Calculated properties

At the HSE level, Sr3GeS4 (Pmm2, No. 25) shows a calculated lowest direct bandgap of 1.86 eV and a calculated E_gap with SO coupling of 1.78 eV.

At the r2SCAN+rVV10 level, non-crystalline Si0.85C0.15 (mass density 2.364 g cm⁻³) (remark: a learned potential made the glass; this method failed its lab check; its conductivities tend to be low) shows a vibrational thermal conductivity at 100 K in the Allen–Feldman model of 0.398 W/(m K), a vibrational thermal conductivity at 150 K in the Allen–Feldman model of 0.540 W/(m K), a vibrational thermal conductivity at 200 K in the Allen–Feldman model of 0.624 W/(m K), a vibrational thermal conductivity at 250 K in the Allen–Feldman model of 0.674 W/(m K), a vibrational thermal conductivity at 400 K in the Allen–Feldman model of 0.741 W/(m K) and a vibrational thermal conductivity at 500 K in the Allen–Feldman model of 0.759 W/(m K).

At the HSE level, Sr3Ag2Mg2P4 (P-3m1, No. 164) shows a V/N of 23.4 Å³/atom.

At the r2SCAN+rVV10 level, Mg2Ga2Se3S2 (P-3m1, No. 164) shows an elastic tensor component C11 of 108 GPa, an elastic tensor component C12 of 36.5 GPa, an elastic tensor component C13 of 14.6 GPa, an elastic tensor component C33 of 56.2 GPa, an elastic tensor component C44 of 14.6 GPa and an elastic tensor component C14 of 1.1 GPa.

According to r2SCAN+U, a (111)-oriented surface of double perovskite Nd2CoMnO6 (O termination above 3 O, from the bulk band edges) (remark: 4f levels left out) has a surface EA of 4.32 eV.

At the r²SCAN level, CoRuIr2 (I4/mmm, No. 139) shows a calculated E_gap with SO coupling of 0.00 eV.

At the HSE06+D3 level, C16H4Cl4N4 (P-1, No. 2) shows a CBM effective mass of 5.89 m_e.

At the r2SCAN+SOC level, ZrAu4 (I4/m, No. 87) (+2% biaxial strain in the (001) plane, other dimensions held) shows a DOS within ~0.2 eV of EF of 0.348 states/eV per atom, an E_strained − E_unstrained of 13.74 meV per atom and a ⟨σ∥⟩ (tension positive) of 5.848 GPa.

At the r2SCAN+rVV10 level, La5Ge2Se2 (Cmce, No. 64) shows a product of resistivity and electron mean free path along the least favourable axis of 53.9 ×10⁻¹⁶ Ω m².

At the r²SCAN level, Mg3Ga2Al2 (Immm, No. 71) shows a magnitude of the Al quadrupole coupling constant of 4.92 MHz and a highest pure quadrupole resonance frequency of aluminum of 1.43 MHz.

According to r2SCAN+rVV10, Rb2NaInBr6 (I4/m, No. 87) has a centroid of the occupied Br 4p PDOS (E_VBM = 0) of -1.04 eV.

At the LDA level, PdSnTeSe3 (P21, No. 4) (+1% uniaxial strain along [010]) (remark: doubtful: the gap is so narrow that the bands may be crossed or inverted) shows a calculated bandgap energy of 0.02 eV.